Simulation summary

Within PBE, Sr4V3O10 (I4/mmm) (+1% biaxial strain in the (001) plane, other dimensions held) is found to have a magnetic moment per atom of 0.15 μB/atom.